Computed values

Compound; Symmetry; Functional; Result
BaSr₅Ga₆; #8; PET-OMAD-S (machine-learned potential); volume of the unit cell (Z = 2) 820.6 Å³
Cd2Hg4Se3Te3; P3m1; HSE06 hybrid DFT; "cell volume 387.9 Å³; number of atoms in the cell 12"
TiO2; Fd-3m; SevenNet-l3i5+D3(BJ) (machine-learned potential); cell volume V (Z = 8) 590.5 Å³
ScAuIn; #190; r2SCAN meta-GGA; "volume of the conventional unit cell (18 atoms) 366.7 Å³; volume per atom 20.37 Å³"